Calculated properties

With r²SCAN, we obtain for Y₂IrSb (space group Amm2) an occupation n_4d per Y atom of 2.0, a normalized first moment of the occupied Y 4d projected density of states about EF of -2.12 eV, an occupation n_5d per Ir atom of 8.2, a normalized first moment of the occupied Ir 5d projected density of states about EF of -1.94 eV, an occupation n_5s per Sb atom of 1.5 and a normalized first moment of the occupied Sb 5s projected density of states about EF of -9.84 eV.
Calculations on Ta₂Ga₃Al₃ (space group P-4m2) with r²SCAN yield an occupation n_5d per Ta atom of 4.4, a normalized first moment of the occupied Ta 5d projected density of states about EF of -2.68 eV, an occupation n_4s per Ga atom of 1.0, a normalized first moment of the occupied Ga 4s projected density of states about EF of -7.18 eV, an occupation n_4p per Ga atom of 2.1 and a normalized first moment of the occupied Ga 4p projected density of states about EF of -4.52 eV.
Calculations on YNiRh₂ (space group R-3m) with r²SCAN yield an occupation n_4d per Y atom of 2.0, a normalized first moment of the occupied Y 4d projected density of states about EF of -2.52 eV, an occupation n_3d per Ni atom of 8.8, a normalized first moment of the occupied Ni 3d projected density of states about EF of -1.75 eV, an occupation n_4d per Rh atom of 8.3 and a normalized first moment of the occupied Rh 4d projected density of states about EF of -2.71 eV.
Calculations on CsInSb (space group C2/m) with r²SCAN+rVV10 yield an occupation n_5p per Cs atom of 5.9, an occupied Cs 5p band centre relative to the VBM of -9.93 eV, an occupation n_5s per In atom of 1.2, an occupied In 5s band centre relative to the VBM of -5.61 eV, an occupation n_5p per In atom of 1.9 and an occupation n_5s per Sb atom of 1.6.
Calculations on Y₃Sc₃RuTe₂ (space group P-62m) with r²SCAN yield an occupation n_5s per Te atom of 1.6, a normalized first moment of the occupied Te 5s projected density of states about EF of -12.80 eV, an occupation n_5p per Te atom of 4.5 and a normalized first moment of the occupied Te 5p projected density of states about EF of -4.62 eV.
With r²SCAN+U, we obtain for Na2Mn2Cl3F3 (space group R32) an occupation n_3d per Mn atom of 5.2, an occupied Mn 3d band centre relative to the VBM of -2.15 eV, an occupation n_3p per Cl atom of 5.7, an occupied Cl 3p band centre relative to the VBM of -2.41 eV, an occupation n_2p per F atom of 5.8 and an occupied F 2p band centre relative to the VBM of -3.75 eV.
With r²SCAN, we obtain for Ba₂CaO₂F₂ (space group I4/mmm) an occupation n_5p per Ba atom of 5.9, an occupied Ba 5p band centre relative to the VBM of -11.78 eV, an occupation n_2p per O atom of 5.4, an occupied O 2p band centre relative to the VBM of -1.14 eV, an occupation n_2p per F atom of 5.8 and an occupied F 2p band centre relative to the VBM of -4.29 eV.
Calculations on Fe₂ZrAl (space group Pmma) with r²SCAN yield an occupation n_3d per Fe atom of 6.8, a normalized first moment of the occupied Fe 3d projected density of states about EF of -2.48 eV, an occupation n_4d per Zr atom of 3.2, a normalized first moment of the occupied Zr 4d projected density of states about EF of -2.13 eV, an occupation n_3p per Al atom of 2.5 and a normalized first moment of the occupied Al 3p projected density of states about EF of -2.92 eV.
Calculations on Bi₄O₄I₃Cl (space group Amm2) with r²SCAN+rVV10 yield an occupation n_5p per I atom of 5.3, an occupied I 5p band centre relative to the VBM of -1.30 eV, an occupation n_3p per Cl atom of 5.5 and an occupied Cl 3p band centre relative to the VBM of -2.21 eV.
With r²SCAN+rVV10, we obtain for C2H9AsN4O4S (space group P-1) an occupation n_2p per C atom of 1.8, an occupied C 2p band centre relative to the VBM of -6.40 eV, an occupation n_1s per H atom of 0.4, an occupied H 1s band centre relative to the VBM of -7.94 eV, an occupation n_4s per As atom of 0.6 and an occupied As 4s band centre relative to the VBM of -9.83 eV.
Calculations on CoRe₂O₈·4H₂O (space group P-1) with r²SCAN+U+rVV10 yield an occupation n_3d per Co atom of 7.1, an occupied Co 3d band centre relative to the VBM of -2.01 eV, an occupation n_5d per Re atom of 3.9, an occupied Re 5d band centre relative to the VBM of -5.40 eV, an occupation n_2p per O atom of 4.8 and an occupied O 2p band centre relative to the VBM of -3.56 eV.
With r²SCAN, we obtain for BaMnCoAs₂ (space group I-4m2) an occupation n_4s per As atom of 1.7, a normalized first moment of the occupied As 4s projected density of states about EF of -11.09 eV, an occupation n_4p per As atom of 4.4 and a normalized first moment of the occupied As 4p projected density of states about EF of -3.06 eV.
With r²SCAN, we obtain for HfPd₉In₂ (space group P4/mmm) an occupation n_5p per In atom of 1.9 and a normalized first moment of the occupied In 5p projected density of states about EF of -3.61 eV.
Calculations on EuRuB4 (space group Pbam) with r²SCAN yield an occupation n_2p per B atom of 2.4 and a normalized first moment of the occupied B 2p projected density of states about EF of -4.13 eV.
With r²SCAN+U, we obtain for EuCrF₆ (space group Fm-3m) an occupation n_5d per Eu atom of 0.9, an occupied Eu 5d band centre relative to the VBM of -3.93 eV, an occupation n_4f per Eu atom of 6.1, an occupied Eu 4f band centre relative to the VBM of -1.12 eV, an occupation n_3d per Cr atom of 3.8 and an occupied Cr 3d band centre relative to the VBM of -2.06 eV.
With r²SCAN+rVV10, we obtain for BaAg2SiSe4 (space group I-42m) an occupation n_4d per Ag atom of 9.9, an occupied Ag 4d band centre relative to the VBM of -4.16 eV, an occupation n_5p per Ba atom of 6.0, an occupied Ba 5p band centre relative to the VBM of -13.64 eV, an occupation n_3p per Si atom of 2.3 and an occupation n_4p per Se atom of 4.8.
With r²SCAN, we obtain for Ti₅WAl₄ (space group P4/mmm) an occupation n_3d per Ti atom of 3.0, a normalized first moment of the occupied Ti 3d projected density of states about EF of -1.68 eV, an occupation n_5d per W atom of 5.1, a normalized first moment of the occupied W 5d projected density of states about EF of -1.85 eV, an occupation n_3p per Al atom of 2.4 and a normalized first moment of the occupied Al 3p projected density of states about EF of -3.06 eV.
With r²SCAN, we obtain for SrMnGa₃ (space group I-4m2) an occupation n_3d per Mn atom of 5.5, a normalized first moment of the occupied Mn 3d projected density of states about EF of -3.24 eV, an occupation n_4s per Ga atom of 1.2, a normalized first moment of the occupied Ga 4s projected density of states about EF of -6.71 eV, an occupation n_4p per Ga atom of 2.6 and a normalized first moment of the occupied Ga 4p projected density of states about EF of -2.77 eV.
Calculations on Cs₂Na₂PuS₄ (space group C2/m) with r²SCAN+rVV10 yield an occupation n_5p per Cs atom of 5.9, an occupied Cs 5p band centre relative to the VBM of -8.04 eV, an occupation n_6d per Pu atom of 2.3, an occupation n_5f per Pu atom of 5.0, an occupied Pu 5f band centre relative to the VBM of -1.06 eV and an occupation n_3p per S atom of 4.9.
Calculations on C₉H₃Cl₂NO₂S (space group C2/c) with r²SCAN+rVV10 yield an occupation n_2p per N atom of 3.3, an occupied N 2p band centre relative to the VBM of -4.27 eV, an occupation n_3p per S atom of 3.7, an occupied S 3p band centre relative to the VBM of -3.74 eV, an occupation n_3p per Cl atom of 5.0 and an occupied Cl 3p band centre relative to the VBM of -3.95 eV.
Calculations on trigonal LuH₃ with r²SCAN yield an occupation n_5d per Lu atom of 2.1, a normalized first moment of the occupied Lu 5d projected density of states about EF of -4.28 eV, an occupation n_4f per Lu atom of 14, a normalized first moment of the occupied Lu 4f projected density of states about EF of -4.79 eV, an occupation n_1s per H atom of 1.1 and a normalized first moment of the occupied H 1s projected density of states about EF of -4.72 eV.
Calculations on LiAg(BF4)2 (space group P-3m1) with r²SCAN yield an occupation n_4d per Ag atom of 10, an occupied Ag 4d band centre relative to the VBM of -0.23 eV, an occupation n_2p per B atom of 0.8, an occupied B 2p band centre relative to the VBM of -6.48 eV, an occupation n_2p per F atom of 5.6 and an occupied F 2p band centre relative to the VBM of -4.24 eV.
With r²SCAN, we obtain for RbNaCN2 (space group P2/c) an occupation n_4p per Rb atom of 6.0, an occupied Rb 4p band centre relative to the VBM of -10.70 eV, an occupation n_2p per C atom of 2.0, an occupied C 2p band centre relative to the VBM of -4.50 eV, an occupation n_2p per N atom of 4.1 and an occupied N 2p band centre relative to the VBM of -2.56 eV.
With r²SCAN+rVV10, we obtain for NaBiIn4S8 (space group R3m) an occupation n_3p per S atom of 4.7 and an occupied S 3p band centre relative to the VBM of -2.35 eV.
Calculations on Pd2Pt3Ag (space group P4/mmm) with r²SCAN yield an occupation n_4d per Pd atom of 9.2, a normalized first moment of the occupied Pd 4d projected density of states about EF of -2.81 eV, an occupation n_5d per Pt atom of 9.0, a normalized first moment of the occupied Pt 5d projected density of states about EF of -2.90 eV, an occupation n_4d per Ag atom of 9.8 and a normalized first moment of the occupied Ag 4d projected density of states about EF of -4.34 eV.
With r²SCAN+rVV10, we obtain for ZnSc₂Te₄ (space group Fd-3m) an occupation n_5p per Te atom of 4.8 and a normalized first moment of the occupied Te 5p projected density of states about EF of -2.46 eV.
With r²SCAN+U, we obtain for CrAm₂SbO₇ (space group Imma) an occupation n_5s per Sb atom of 0.7, an occupied Sb 5s band centre relative to the VBM of -10.23 eV, an occupation n_5p per Sb atom of 1.1, an occupied Sb 5p band centre relative to the VBM of -7.10 eV, an occupation n_2p per O atom of 4.9 and an occupied O 2p band centre relative to the VBM of -4.71 eV.
Calculations on TmRuGa₃ (space group Pm-3m) with r²SCAN yield an occupation n_5d per Tm atom of 2.3, a normalized first moment of the occupied Tm 5d projected density of states about EF of -2.85 eV, an occupation n_4d per Ru atom of 7.4, a normalized first moment of the occupied Ru 4d projected density of states about EF of -2.17 eV, an occupation n_4s per Ga atom of 1.0 and a normalized first moment of the occupied Ga 4s projected density of states about EF of -6.75 eV.
With r²SCAN, we obtain for La3Bi13Ti12O48 (space group P1) an occupation n_6p per Bi atom of 1.3, an occupied Bi 6p band centre relative to the VBM of -3.60 eV, an occupation n_3d per Ti atom of 2.0, an occupied Ti 3d band centre relative to the VBM of -3.16 eV, an occupation n_2p per O atom of 4.9 and an occupied O 2p band centre relative to the VBM of -2.41 eV.
With r²SCAN, we obtain for Co₅Si₃ (space group P6₃/mcm) an occupation n_3d per Co atom of 8.0, a normalized first moment of the occupied Co 3d projected density of states about EF of -2.59 eV, an occupation n_3p per Si atom of 3.0 and a normalized first moment of the occupied Si 3p projected density of states about EF of -5.20 eV.
Calculations on YAgAu (space group Cmcm) with r²SCAN yield an occupation n_4d per Y atom of 2.3, a normalized first moment of the occupied Y 4d projected density of states about EF of -2.64 eV, an occupation n_4d per Ag atom of 9.8, a normalized first moment of the occupied Ag 4d projected density of states about EF of -5.16 eV, an occupation n_5d per Au atom of 9.6 and a normalized first moment of the occupied Au 5d projected density of states about EF of -4.95 eV.
With r²SCAN, we obtain for Zr₂FeZn (space group P4/mmm) an occupation n_4d per Zr atom of 3.3, a normalized first moment of the occupied Zr 4d projected density of states about EF of -1.91 eV, an occupation n_3d per Fe atom of 6.9, a normalized first moment of the occupied Fe 3d projected density of states about EF of -1.77 eV, an occupation n_3d per Zn atom of 9.9 and a normalized first moment of the occupied Zn 3d projected density of states about EF of -7.22 eV.